First-principles data

Ti4CrIr3 in P4/mmm
functional: r2SCAN
formation energy relative to the convex hull: 76 meV atom⁻¹
E_coh per atom: 6.16 eV/atom
density of states at the Fermi energy: 0.79 per eV per atom
γ_band: 14.96 mJ/(mol K²)
density: 11.66 g cm⁻³
ΔH_f (incl. SOC): -0.709 eV/atom

CaNiRu in Imma
functional: r2SCAN
formation energy relative to the convex hull: 36 meV atom⁻¹
E_coh per atom: 4.38 eV/atom
density of states at the Fermi energy: 0.79 per eV per atom
γ_band: 5.58 mJ/(mol K²)
density: 6.69 g cm⁻³

HfMnSi2 in Pbam
functional: r2SCAN
formation energy relative to the convex hull: 0.0 meV atom⁻¹
E_coh per atom: 5.35 eV/atom
density of states at the Fermi energy: 0.23 per eV per atom
γ_band: 2.20 mJ/(mol K²)
density: 8.37 g cm⁻³
ΔH_f (incl. SOC): -0.615 eV/atom

Pd3Pb2Te2 in Pmmn
functional: r2SCAN
formation energy relative to the convex hull: 3 meV atom⁻¹
E_coh per atom: 3.62 eV/atom
density of states at the Fermi energy: 0.23 per eV per atom
γ_band: 3.71 mJ/(mol K²)
density: 9.58 g cm⁻³
ΔH_f (incl. SOC): -0.361 eV/atom
experimental value: density = 10.18 g/cm³ (pašavaite, calculated from X-ray cell)

NiPt2Zn in I4/mmm
functional: r2SCAN
formation energy relative to the convex hull: 6 meV atom⁻¹
E_coh per atom: 4.75 eV/atom
density of states at the Fermi energy: 0.62 per eV per atom
γ_band: 5.88 mJ/(mol K²)
density: 15.62 g cm⁻³
ΔH_f (incl. SOC): -0.355 eV/atom

CaPd3Sn in Cmcm
functional: r2SCAN
formation energy relative to the convex hull: 96 meV atom⁻¹
E_coh per atom: 4.13 eV/atom
density of states at the Fermi energy: 0.46 per eV per atom
γ_band: 5.40 mJ/(mol K²)
density: 8.15 g cm⁻³
ΔH_f (incl. SOC): -0.602 eV/atom

Tl3Mn2CrTe6 in C2/m
functional: r2SCAN+rVV10
formation energy relative to the convex hull: 2 meV atom⁻¹
E_coh per atom: 3.16 eV/atom
density of states at the Fermi energy: 0.37 per eV per atom
γ_band: 10.6 mJ/(mol K²)
density: 7.56 g cm⁻³
ΔH_f (incl. SOC): -0.407 eV/atom

Sc3AsTe in P21/m
functional: r2SCAN
formation energy relative to the convex hull: 66 meV atom⁻¹
E_coh per atom: 4.62 eV/atom
density of states at the Fermi energy: 0.54 per eV per atom
γ_band: 6.40 mJ/(mol K²)
density: 4.93 g cm⁻³
ΔH_f (incl. SOC): -1.168 eV/atom

BaPt5Au7 in Imm2
functional: r2SCAN
formation energy relative to the convex hull: 30 meV atom⁻¹
E_coh per atom: 4.42 eV/atom
density of states at the Fermi energy: 0.45 per eV per atom
γ_band: 13.8 mJ/(mol K²)
density: 17.06 g cm⁻³
ΔH_f (incl. SOC): -0.221 eV/atom

Ba6MgZn5 in Cmmm
functional: r2SCAN
formation energy relative to the convex hull: 42 meV atom⁻¹
E_coh per atom: 1.91 eV/atom
density of states at the Fermi energy: 0.74 per eV per atom
γ_band: 20.9 mJ/(mol K²)
density: 4.63 g cm⁻³

CrFe3Sb4 in P-3m1
functional: r2SCAN
formation energy relative to the convex hull: 98 meV atom⁻¹
E_coh per atom: 3.40 eV/atom
density of states at the Fermi energy: 0.55 per eV per atom
γ_band: 10.32 mJ/(mol K²)
density: 7.65 g cm⁻³
ΔH_f (incl. SOC): 0.062 eV/atom

Ca4LaY3Se8 in R-3m
functional: r2SCAN+rVV10
formation energy relative to the convex hull: 34 meV atom⁻¹
E_coh per atom: 5.17 eV/atom
density of states at the Fermi energy: 0.40 per eV per atom
γ_band: 15.0 mJ/(mol K²)
density: 4.96 g cm⁻³